Calculated properties

r2SCAN gives recoil-free γ-ray resonance absorption by osmium-189 in C14 HoOs2 an average isomer shift relative to a ¹⁸⁹Ir source of -1.41 mm/s.